Computed values

MACE-MPA-0 (machine-learned potential) gives monoclinic HfZrInN in #13 (2/2 superlattice) a G$_{Hill}$ of 63.76 GPa, a Young's modulus E in the Hill approximation of 165.4 GPa, a Poisson's ratio ν$_H$ in the Hill approximation of 0.297, an aggregate compressional wave velocity V$_P$ of 4.792 km/s, an isotropic aggregate V$_S$ of 2.575 km/s and a Debye temperature from elastic wave velocities of 331.6 K.
r²SCAN predicts that monoclinic MgGa$_2$Se$_2$Te$_2$ in #5 (remark: without LO-TO splitting) has a highest phonon wavenumber at q = 0 (without LO–TO splitting) of 268 1/cm.
SevenNet-0 (machine-learned potential) gives cubic HfAuCuIn in #216 (remark: without LO-TO splitting) a highest phonon wavenumber at q = 0 (without LO–TO splitting) of 123 1/cm.
r²SCAN predicts that Na2PtS2 in Cmc21 has a wavenumber of the most intense Raman band of 356 1/cm, a percentage contribution of the strongest mode to the total integrated Raman intensity of 21, a Raman efficiency dS/dΩ of the most intense line of 420 ×10⁻⁹ per cm per sr, a total Raman scattering efficiency of 2000 ×10⁻⁹ per cm per sr and a ⟨ε$_∞$⟩ of 5.69.
r²SCAN predicts that cubic Rh$_2$MnPb in #225 has a largest local moment of 4.08 Bohr magnetons, a magnetization of 0.91 T and an absolute spin polarisation at the Fermi level of 58 %. Measurements on Rh2MnPb (Fm-3m) find a saturation moment per atom of 1.03 μB (L2_1).
r²SCAN gives carbon replacing silicon (C$_{Si}$) in trigonal magnesium orthosilicate (Mg$_2$SiO$_4$) in #164 (site fraction 1/4) a unit cell dimension a of 5.906 angstrom, a lattice parameter c of 4.691 angstrom, an average nearest-neighbor distance at the 4-coordinate dopant site of 1.431 angstrom and a change in cell volume per atom of -2.378 %.
r²SCAN with spin–orbit coupling predicts that costibite cobalt antimony sulfide (remark: The undoped crystal's own electrons and holes change the coefficient by 10 μV/K or more up to 10²⁰ per cm³ at 300 K, up to 10²⁰ at 600 K and up to 10²⁰ at 900 K, and the second set's often at heavier doping and lower temperature too. Those values, of which some even have their sign reversed, hang on the overlap, and on giving electrons and holes the same relaxation time. r2SCAN can close a real gap. HSE06 gives these bands a gap of 0.58 eV) has a thermopower S (undoped, a direction, 300 K) of 66 uV/K, a thermopower S (undoped, a direction, 600 K) of 64 uV/K, a thermopower S (undoped, a direction, 900 K) of 50 uV/K, a Seebeck coefficient along b at zero doping and T = 300 K of -38 uV/K, a Seebeck coefficient along b at zero doping and T = 600 K of -85 uV/K and a Seebeck coefficient along b at zero doping and T = 900 K of -124 uV/K.
r²SCAN gives the (131) surface plane of orthorhombic PtZn$_4$ in #63 a work function φ of 4.50 eV.
r²SCAN gives tetragonal MnNiPtZn in #119 a n(Mn 3d) per atom summed over filled states of 5.6, an occupied Mn 3d band centre relative to E$_F$ of -3.31 eV, a n(Ni 3d) per atom summed over filled states of 9.0, an occupied Ni 3d band centre relative to E$_F$ of -1.71 eV, a n(Pt 5d) per atom summed over filled states of 9.2 and an occupied Pt 5d band centre relative to E$_F$ of -4.00 eV.
r²SCAN gives tetragonal Ni$_2$RhPt$_3$ in #123 a ratio of absorption cross-section to particle volume for a small sphere suspended in water at wavelengths of 400 to 700 nm of 12 μm²/μm³ and a ratio of absorption cross-section to particle volume for a small sphere suspended in water at wavelengths of 700 to 1350 nm of 2.7 μm²/μm³.
r²SCAN predicts that LaYRhCu in Amm2 has a CIELAB lightness L* of 76, a CIELAB a* (+ red, − green) of 4, a colour coordinate b* of 1 and a chroma (C*$_{ab}$) of 4.
r²SCAN predicts that NaCdZn2F7 in Imma has a ΔH$_f$ of -2.63 eV/atom.
r²SCAN gives monoclinic MgIr$_2$Cu in #12 a DOS at E$_F$ with SOC of 0.50 per eV per atom and a SOC-corrected cohesive energy of 4.74 eV/atom.
r²SCAN+rVV10 shifted to the HSE06 gap gives tetragonal Tl$_2$MnGeSe$_4$ in #121 a calculated absorption onset energy minus bandgap of 0.70 eV, a photon energy at which the direct absorption coefficient reaches 10 μm⁻¹ of 2.29 eV, a direct contribution to the absorption coefficient at 589 nm of 6.0 per μm and an ideal PCE at 0.5 μm absorber thickness (direct transitions only) of 15.9 %.
r²SCAN gives a neutral interstitial hydrogen atom (H$_{i}$) in rhombohedral TiTa$_3$O$_6$ in #148 (supercell size: 40 atoms) a net μ$_{spin}$ per cell of 1 Bohr magnetons and a maximum atom-resolved spin moment of 0.191 Bohr magnetons.
r²SCAN+rVV10 predicts that orthorhombic Li$_4$I$_3$Br in #31 has an electron band mass of 0.38 m_e.
r²SCAN gives Y2RuIrAl in Imm2 a ΔH$_f$ of -0.77 eV/atom.
HSE06 with spin–orbit coupling gives holes in Cd(N2H5)2(SO4)2 in P-1 a thermopower S with 1e+18 carriers/cm³ at 600 K of 748 uV/K, a thermopower S with 1e+19 carriers/cm³ at 600 K of 550 uV/K, a thermopower S with 1e+20 carriers/cm³ at 600 K of 353 uV/K and a thermopower S with 1e+21 carriers/cm³ at 600 K of 162 uV/K.
LDA gives tetragonal Fe$_4$Pt in #87 (parallel spins) a maximum atom-resolved spin moment of 2.540 Bohr magnetons.
r²SCAN gives MgAs2O6 in P-31m a crystallographic density D$_x$ of 5.00 g/cm3, a signed distance to the hull of all other phases (positive above) of -49 meV/atom and a cohesive energy E$_c$ of 4.49 eV/atom.
r²SCAN predicts that Ni9PdAl2 in P4/mmm has a 3d-projected local density of states at the Fermi level per eV per nickel atom of 0.78, a 4d-projected local density of states at the Fermi level per eV per palladium atom of 0.64 and a 3p-projected local density of states at the Fermi level per eV per aluminum atom of 0.16.
HISS+SOC predicts that LiNaHgF6 in P312 (remark: doubtful) has a calculated min. direct gap of 1.553 eV.
HSE06 predicts that sulfur replacing selenium (S$_{Se}$) (next to 1 Pb and 5 Sn) in orthorhombic PbSn$_3$Se$_4$ in #65 (site fraction 1/16) (remark: doubtful: the cells may differ in a second way, such as a distortion that only some of them made, so their differences needn't come from the stated change) has a calculated gap between the highest occupied and lowest unoccupied levels of 0.066 eV.
HSE06 predicts that monoclinic CoFeF$_4$ in #14 has a calculated E$_{gap}$ of 3.69 eV.